{"compound": "orthorhombic LiCoPdO4", "space_group": "Imma, #74", "method": "HSE06", "theoretical minimum vertical gap between the valence and conduction bands [eV]": 2.79, "theoretical electronic band gap Eg with SOC included [eV]": 2.80}
{"compound": "ZrSnSe2S2", "space_group": "Pmn21", "method": "HSE06", "theoretical minimum vertical gap between the valence and conduction bands [eV]": 1.15, "theoretical electronic band gap Eg with SOC included [eV]": 0.50, "theoretical lowest direct energy gap with spin–orbit effects [eV]": 1.11}
{"compound": "orthorhombic TlPO2F2", "space_group": "Cmcm, #63", "method": "HSE06", "theoretical minimum vertical gap between the valence and conduction bands [eV]": 5.39, "theoretical electronic band gap Eg with SOC included [eV]": 5.05, "theoretical lowest direct energy gap with spin–orbit effects [eV]": 5.18}
{"compound": "monoclinic KLi2Sb3S6", "space_group": "C2/m, #12", "method": "HSE06", "theoretical minimum vertical gap between the valence and conduction bands [eV]": 1.57, "theoretical electronic band gap Eg with SOC included [eV]": 1.09, "theoretical lowest direct energy gap with spin–orbit effects [eV]": 1.52}
{"compound": "monoclinic K2DyTmTe4", "space_group": "P2/m, #10", "method": "HSE06", "remark": "4f levels left out", "theoretical minimum vertical gap between the valence and conduction bands [eV]": 1.92, "theoretical electronic band gap Eg with SOC included [eV]": 1.61, "theoretical lowest direct energy gap with spin–orbit effects [eV]": 1.61}
{"compound": "triclinic CsNpSn2Br8", "space_group": "P-1, #2", "method": "r²SCAN+rVV10", "theoretical minimum vertical gap between the valence and conduction bands [eV]": 1.87, "theoretical electronic band gap Eg with SOC included [eV]": 1.58}
{"compound": "monoclinic AuSbTe", "space_group": "C2/c, #15", "method": "GW (G₀W₀@HSE06)", "theoretical minimum vertical gap between the valence and conduction bands [eV]": 0.75, "quasiparticle weight at the conduction band minimum": 0.78, "theoretical electronic band gap Eg with SOC included [eV]": 0.46, "theoretical lowest direct energy gap with spin–orbit effects [eV]": 0.69}
{"compound": "monoclinic Ga2O3", "method": "r²SCAN", "theoretical minimum vertical gap between the valence and conduction bands [eV]": 3.05, "expt.": "smallest direct gap = 4.9 eV (β, ARPES)"}
{"compound": "orthorhombic LiAmO2", "space_group": "Pnma, #62", "method": "HSE06", "theoretical minimum vertical gap between the valence and conduction bands [eV]": 2.63}
{"compound": "Cs2PuO2Br4", "space_group": "C2/m", "method": "r²SCAN+rVV10", "theoretical minimum vertical gap between the valence and conduction bands [eV]": 1.07, "theoretical electronic band gap Eg with SOC included [eV]": 0.87}
{"compound": "monoclinic Li3NiCoMnO6", "space_group": "C2, #5", "method": "HSE06", "theoretical minimum vertical gap between the valence and conduction bands [eV]": 3.42}
{"compound": "monoclinic AgVF6", "space_group": "C2/m, #12", "method": "HSE06", "theoretical minimum vertical gap between the valence and conduction bands [eV]": 2.17, "theoretical electronic band gap Eg with SOC included [eV]": 2.11}
{"compound": "Ba2MnInS5", "space_group": "Cmc21", "method": "r²SCAN+rVV10", "theoretical minimum vertical gap between the valence and conduction bands [eV]": 0.42}
{"compound": "cubic Sm2Tc2O7", "space_group": "Fd-3m, #227", "method": "HSE06", "remark": "4f levels left out", "theoretical minimum vertical gap between the valence and conduction bands [eV]": 2.95}
{"compound": "Mg2SeS", "space_group": "R-3m", "method": "GW (G₀W₀@r²SCAN)", "theoretical minimum vertical gap between the valence and conduction bands [eV]": 4.59, "Z(VBM)": 0.80, "quasiparticle weight at the conduction band minimum": 0.82, "theoretical electronic band gap Eg with SOC included [eV]": 3.74, "theoretical lowest direct energy gap with spin–orbit effects [eV]": 4.47}
{"compound": "RbTlGeS3", "space_group": "C2/m", "method": "HSE06", "theoretical minimum vertical gap between the valence and conduction bands [eV]": 2.96, "theoretical electronic band gap Eg with SOC included [eV]": 2.52, "theoretical lowest direct energy gap with spin–orbit effects [eV]": 2.92}